We ran r²SCAN on PdAgZn2 (P4/mmm) and found that its density of electronic states at εF is 0.30 per eV per atom. We ran r²SCAN on orthorhombic LaRhSi (Pnma) and found that its density of electronic states at εF is 0.22 per eV per atom. When orthorhombic Ag₃Ca₃P (Cmcm) is calculated with r²SCAN, the density of electronic states at εF is 0.31 per eV per atom. We ran r²SCAN on tetragonal GaGeY (I4₁md) and found that its density of electronic states at εF is 0.25 per eV per atom. We ran r2SCAN+rVV10 on tetragonal AuBa₇O₂Sb₂ (I4/mmm) and found that its density of electronic states at εF is 0.10 per eV per atom. We ran r²SCAN on tetragonal Cu₂FeIn₂PdZr₂ (P-4m2) and found that its density of electronic states at εF is 0.48 per eV per atom. When orthorhombic Ge₃Ti₂ (Cmce) is calculated with r²SCAN, the density of electronic states at εF is 0.43 per eV per atom. We ran r²SCAN on tetragonal ScZr₄ (I4/m) and found that its density of electronic states at εF is 1.47 per eV per atom. When orthorhombic Ni₃Si₂Sr₂ (Pmma) is calculated with r²SCAN, the density of electronic states at εF is 0.62 per eV per atom. When orthorhombic La₃S₂Se (Immm) is calculated with r2SCAN+rVV10, the density of electronic states at εF is 0.59 per eV per atom. When orthorhombic Pt₂RhSb (Cmmm) is calculated with r²SCAN, the density of electronic states at εF is 0.32 per eV per atom. When monoclinic Pt₃Si (C2/m) is calculated with r²SCAN, the density of electronic states at εF is 0.16 per eV per atom. We ran r²SCAN on monoclinic Cu₂IrMg₈ (C2/m) and found that its density of electronic states at εF is 0.34 per eV per atom. When orthorhombic Pt₂YZn (Pnma) is calculated with r²SCAN, the density of electronic states at εF is 0.46 per eV per atom. We ran r²SCAN on monoclinic NbPt₆Rh₂ (C2/m) and found that its density of electronic states at εF is 1.06 per eV per atom. We ran r²SCAN on triclinic Mg₂Sc₁₃ (P-1) and found that its density of electronic states at εF is 1.10 per eV per atom.